First-principles data

formula	space group	functional	result
Ni2TaO4	P2/m	r2SCAN+U	shear modulus 34 GPa; elastic modulus 93 GPa
KCu4As2	R-3m	r2SCAN+rVV10	shear modulus 23 GPa; elastic modulus 63 GPa
AgGe$_{3}$Te$_{4}$	Pm	r2SCAN+rVV10	shear modulus 17.8 GPa; elastic modulus 47.2 GPa; lateral contraction ratio ν 0.33; density 6.75 g/cm³; hydrostatic bulk modulus 44.2 GPa
Mg$_{2}$N$_{2}$Zn	Ibca	DFT-r2SCAN	shear modulus 80 GPa; elastic modulus 200 GPa
Ba2Mn2Zn2As2Te3	I-4m2	r2SCAN+rVV10	shear modulus 25 GPa; elastic modulus 64 GPa
Sr2Sc7Hf2In3C3O2	Pmm2	DFT-r2SCAN	shear modulus 51 GPa; elastic modulus 125 GPa
Sr2NdTaO6	P21/c	DFT-r2SCAN	shear modulus 69 GPa; elastic modulus 178 GPa
Ir$_{5}$MnV$_{4}$	P4/mmm	DFT-r2SCAN	shear modulus 123 GPa; elastic modulus 320 GPa; lateral contraction ratio ν 0.30; density 14.8 g/cm³; hydrostatic bulk modulus 265 GPa; universal anisotropic index 0.57